| compound | case | functional | electronic DOS in a window of about ±0.2 eV centered on the Fermi energy [states/eV per atom] |
|---|---|---|---|
| anti-CdI2-type ditantalum carbide | P = 6 GPa | rSCAN | 0.225 |